Calculations on FeSb4 [C2221] with r2SCAN yield a minimum Fe–Sb interatomic distance of 2.52 Å.
With r2SCAN, we obtain for TiW3 [Immm] an elastic modulus c11 of 406 GPa, an elastic modulus c12 of 199 GPa, an elastic modulus c13 of 185 GPa, an elastic modulus c22 of 373 GPa, an elastic modulus c23 of 201 GPa and an elastic modulus c33 of 357 GPa.
Calculations on R-3m Bi3Se4(0001) on Cmcm ZrSi(010) with r2SCAN+rVV10 yield a work of separation of 0.83 J m-2, a shortest distance across the interface of 2.30 Å and a CPD of 0.43 eV.
Calculations on Ag2AlBa [R-3m] with PET-MAD-S 1.6 (machine-learned potential) yield a Hill shear modulus of 19.02 GPa, a Young's modulus E in the Hill approximation of 49.44 GPa, an elastic modulus C11 of 91.01 GPa, an elastic modulus C12 of 38.74 GPa, an elastic modulus C13 of 20.90 GPa and an elastic modulus C33 of 50.34 GPa.
Calculations on Y3Co2Pt [P4/mmm] with r2SCAN yield a DOS at E_F of 0.39 per eV per atom.
With r2SCAN, we obtain for Ca2FeO6Ta [P4/mmm] (remark: doubtful: the k-mesh, or the interpolation on it, may be too coarse) a net magnetic moment μ of 0.5 μB per atom.
With r2SCAN, we obtain for V6W3Zn [P4/mmm] a computed band-gap energy of 0.0 eV.
With r2SCAN+rVV10, we obtain for ordered W0.5Mo0.5S0.5Te1.5 [P3m1] a volume of 24 Å^3/atom.
Calculations on Ga2SZr4 [Pbam] with r2SCAN yield a net magnetic moment μ of 0.0 μB per atom.
With r2SCAN+U, we obtain for Cl3FNiTl2 [Immm] a ΔH_f of -1.4 eV/atom.
With r2SCAN+rVV10, we obtain for Cs2Ge3O9Ti [P63/m] a B_0 of 76 GPa.
Calculations on a (110)-oriented PuSb2 surface [Cmce] (t_film = 6.5 Å) with PBEsol+SOC yield a workfunction of 3.9 eV.
With r2SCAN, we obtain for LaMg2Sc [P4/mmm] an imaginary part of the interband dielectric function at 3 eV of 6.6 and an imaginary part of the interband dielectric function at 5 eV of 6.2.
Calculations on KSb(CO3)2 [C2/c] with r2SCAN shifted to the HSE06 gap yield a refractive index (589 nm, 20° from c) of 1.65, a refractive index along the b axis at 589 nm of 1.73 and a refractive index at 589 nm for light polarized at 47° to a of 1.76.
With r2SCAN+rVV10 with HSE06 band edges, we obtain for an O atom occupying a Te lattice site in TeZn [F-43m] (growth conditions giving the lowest defect formation energy) a formation energy in the 0 charge state with the Fermi level at the valence band maximum of 1.93 eV, a formation energy in the -1 charge state with the Fermi level at the valence band maximum of 3.54 eV and a formation energy in the -2 charge state with the Fermi level at the valence band maximum of 5.57 eV.
Calculations on Mg8AuZn2 [C2/m] with r2SCAN yield an orbital-resolved DOS at E_F for Au 5d (eV⁻¹ per Au atom) of 0.028 and an orbital-resolved DOS at E_F for Zn 3d (eV⁻¹ per Zn atom) of 0.004.